First-principles data

[r²SCAN] Cu6CeO8Cl (space group #225): magnetisation = 0.059 T, spin polarisation at Fermi level = 97 %
[r²SCAN] SnFe2Y6 (space group #71): magnetisation = 0.089 T, spin polarisation at Fermi level = -12 %
[r²SCAN] CoFeGdSi2 (space group #119): magnetisation = 1.08 T, spin polarisation at Fermi level = 1 %
[r²SCAN] MnYNa2Se4 (space group #10): magnetisation = 0.25 T, spin polarisation at Fermi level = 100 %
[r²SCAN] BiPd6Ba12 (space group #204): magnetisation = 0.015 T, spin polarisation at Fermi level = 3 %
[r²SCAN] SnLa4GeN (space group #63): magnetisation = 0.024 T, spin polarisation at Fermi level = 36 %
[r²SCAN] NiMnSrGe2 (space group #119): magnetisation = 0.42 T, spin polarisation at Fermi level = 31 %
[r²SCAN+U] V3O5F (space group Pmn21): magnetisation = 0.51 T
[r²SCAN+rVV10] K2Np2TiS6 (space group C2/m): magnetisation = 0.32 T, spin polarisation at Fermi level = 100 %
[r²SCAN+U] VZr3F15 (space group #167): magnetisation = 0.10 T
[r²SCAN] RbK2C2O6 (space group #166): magnetisation = 0.061 T, spin polarisation at Fermi level = -100 %
[r²SCAN+U] cordylite (NaBaCe2C4O12F): magnetisation = 0.090 T
[r²SCAN] Mo2MnSnN (space group P4/mmm): magnetisation = 0.31 T, spin polarisation at Fermi level = 10 %
[r²SCAN] La2MgZn2 (space group P4/mbm): magnetisation = 0.11 T, spin polarisation at Fermi level = 24 %
[r²SCAN] KPuO6As (space group #2): magnetisation = 0.15 T
[r²SCAN] V5S8 (space group #2): magnetisation = 0.090 T, spin polarisation at Fermi level = 42 %
[r²SCAN] Co17Ca2 (space group #166): magnetisation = 1.46 T, spin polarisation at Fermi level = -63 %
[r²SCAN] Bi9Si6O26 (space group #1): magnetisation = 0.020 T
[r²SCAN] La2Fe3Al9 (space group C2/c): magnetisation = 0.074 T, spin polarisation at Fermi level = -27 %
[r²SCAN] HfU2Na2S6 (space group #12): magnetisation = 0.26 T, spin polarisation at Fermi level = 100 %
[r²SCAN+U] CsFeInF6 (space group C2): magnetisation = 0.26 T
[r²SCAN+U] Cr2YO6 (space group #162): magnetisation = 0.34 T, spin polarisation at Fermi level = 100 %
[r²SCAN] ZnEu2O2BrCl (space group #107): magnetisation = 1.25 T
[r²SCAN] CdSrNaF6 (space group #149): magnetisation = 0.080 T, spin polarisation at Fermi level = -100 %